DFT results

r²SCAN+rVV10 predicts that Cs₃Sr₂UTe₆ in No. 12 has a total spin moment per formula unit of 0.00 μB.
r2SCAN meta-GGA gives Ag2MnGaSe4 in Fmm2 (remark: another spin order may be lower) a total magnetic moment per formula unit of 4.0 μB.